DFT results

| crystal | symmetry | case | experiment | functional | remark | result |
|---|---|---|---|---|---|---|
| CrInTe$_4$ | P2/m | on the lattice of CrAuTe4 | - | PBEsol+DMFT | - | largest long-lived d-shell local moment in the paramagnetic state 3.197 μ_B; instantaneous d-shell moment (maximum over sites) 3.445 μ_B |
| Ce5NdN6 | C2/m | - | - | r2SCAN | 4f levels left out | computed band gap 0.0 eV |
| CaCu$_2$ZnSi | Imm2 | - | - | r2SCAN | - | Ca-site V$_{zz}$ 0.98 ×10²¹ V/m²; asymmetry parameter η of the Ca EFG tensor 0.75; size of the Ca NMR quadrupolar coupling C$_Q$ 0.969 MHz; position of the highest-frequency peak in the calcium NQR spectrum 0.195 MHz; Zn-site V$_{zz}$ -2.20 ×10²¹ V/m²; asymmetry parameter η of the Zn EFG tensor 0.16 |
| Rb$_2$SrUTe$_4$ | P2/m | - | - | HSE06 | - | computed minimum direct energy gap 1.83 eV |
| CaTiO$_3$ | Imma | - | CaTiO3 (Pnma): density 4 g/cm³ | r2SCAN | - | energy above the convex hull 12 meV atom⁻¹; atomization energy per atom 6.49 eV atom⁻¹; crystal density 4.03 g cm⁻³ |
| NiCu6Ge | P4/mmm | - | - | HSE06 | - | net magnetization 0.0 μB/atom |
| Li$_2$CuO$_2$ | Immm | - | - | r2SCAN and HSE06 | - | high-frequency relative permittivity 3.48; vibrational part of the static dielectric constant 3.55; index of refraction (n) 1.87; optical anisotropy Δn 0.339; electronic zero-frequency reflectivity R(0) 0.091; electronic dipole polarizability 5.24 Å³ per formula unit |
| K3Tl(TeO3)2 | P-3 | - | - | HSE06 | - | computed minimum direct energy gap 4.27 eV; computed band gap with SOC 3.61 eV; crystal density 4.40 g cm⁻³; ΔE vs. competing phases 24 meV atom⁻¹ |
| Be$_4$B$_6$O$_{12}$S | P6$_3$mc | - | - | DD-r2SCANH | - | difference between the lowest direct and fundamental band gaps (E$_{dir}$ − E$_g$) in DD-r2SCANH 0.44 eV |
| cubic Laves phase HfCo$_2$ | - | - | - | r2SCAN | without LO-TO splitting | top zone-centre optical mode 343 cm^-1 |
| Pd3Cd2 | I4/mmm | - | - | HSE06 | - | wavenumber of the lowest-lying optical phonon at the Brillouin zone centre (negative if imaginary) 91.35 cm^-1 |
| AcGeMoO$_6$ | P312 | - | - | r2SCAN+U | - | Ac-site V$_{zz}$ -10.4 ×10²¹ V/m²; asymmetry parameter η of the Ac EFG tensor 0.01; Ge-site V$_{zz}$ -0.169 ×10²¹ V/m²; asymmetry parameter η of the Ge EFG tensor 0.30; size of the Ge NMR quadrupolar coupling C$_Q$ 0.801 MHz; position of the highest-frequency peak in the germanium NQR spectrum 0.132 MHz |
| TiPdCd | P4/nmm | - | - | r2SCAN | - | optical reflectivity R at 450 nm 55 %; optical reflectivity R at 550 nm 64 %; optical reflectivity R at 633 nm 69 %; optical reflectivity R at 650 nm 67 % |
| Dy4S3 | R-3m | - | - | r2SCAN+rVV10 | 4f moments left out | net magnetization 0.0 μB/atom |
| MgRhSi2 | Cmcm | - | - | r2SCAN | - | average QTAIM atomic volume of Mg 5.7 Å^3; average QTAIM atomic volume of Rh 21.7 Å^3; average QTAIM atomic volume of Si 16.5 Å^3 |
| (10$\bar{1}$0) BaNb$_4$O$_{11}$ surface | P6$_3$22 | terminated by half a plane of Nb$_2$O$_2$ over 2 O and 2 O, from the bulk band edges | - | HSE06 | - | surface ionization potential 9.2 eV |
| Zr$_6$RhAu$_5$ | C2/m | - | - | r2SCAN | - | N_4d(E$_F$) of Zr in states/(eV·Zr atom) 0.82; N_4d(E$_F$) of Rh in states/(eV·Rh atom) 0.31; N_5d(E$_F$) of Au in states/(eV·Au atom) 0.10 |
| BaCoP | P4/nmm | - | - | r2SCAN+rVV10 | - | d ln μ/d ln V of the magnetic moment μ 0.80; bulk modulus under hydrostatic loading 31.9 GPa |
| Sc3ZrIr | C2/m | - | - | r2SCAN | - | μ$_{0M}$ 0.042 T; spin polarisation P(E$_F$) 14 % |
| (1 1 1) monoclinic Ba$_2$BiTaO$_6$ surface | - | terminated by O over O and O | - | r2SCAN | - | outward shift δz of outer O atoms with respect to mid-slab -0.50 Å |
| InCrTe$_2$ | P$\bar{3}$m1 | - | - | r2SCAN+rVV10 | - | E$_f$ -0.4 eV atom⁻¹ |
| (1 1 0) LuYO$_3$ surface | C2 | terminated by Lu$_3$O$_3$ over YO$_3$ and, on the other side, terminated by O over YO, O and Y$_2$O | - | r2SCAN | - | surface energy averaged over both terminations 1.40 J/m²; E − E$_{VBM}$ of occupied surface states 0.30 eV; surface LUMO depth below the bulk conduction band minimum 0.75 eV; half the trace of the mean surface stress tensor (tensile positive) 0.4 N/m |
| GaVO$_4$ | Cmcm | silicon replacing vanadium | - | r2SCAN with HSE06 band edges | - | photoluminescence linewidth at 300 K for recombination of a conduction-band electron with the defect in charge state 0 0.68 eV |
| Sn$_4$CdS$_4$Te | I4/m | - | - | LDA | - | electronic density of states near the Fermi level (within about 0.2 eV) 0.068 states/eV per atom |